DFT results

1. TaMnIr₂ in I4̄m2: DFT-PBEsol (remark: not the ground state) B0 270 GPa
2. SrAgGa in Imm2: PET-OMAD-S (machine-learned potential) B0 47 GPa
3. TiIr₃O₈ in R3̄: DFT-PBEsol B0 307 GPa
4. Ti₃CuGa₃ in C2/m: DFT-r2SCAN B0 125 GPa
5. Cu₂PtIn in P4/mmm: DFT-r2SCAN B0 158 GPa
6. Ca₃Al₂Se₆ in R3: PET-OMAD-S (machine-learned potential) B0 21 GPa
7. Pd₅Ag₄ in C2/m: EAM (force field) B0 150 GPa
8. HfTiMn₂ in P4/mmm: DFT-r2SCAN B0 77 GPa
9. Zn₂InBi₂ in I4/mmm: r²SCAN+rVV10 B0 37 GPa
10. SrCoAl2 in Cmcm: MACE-MPA-0 (machine-learned potential) B0 56 GPa
11. RaO₂ in I4/mmm: DFT-r2SCAN B0 72 GPa
12. Mg4RhPd in P4/mmm: DFT-r2SCAN B0 69 GPa